Simulation summary

r2SCAN gives BiHfMg (space group I4/mmm) a volume of the unit cell (12 atoms) of 290.2 Å³.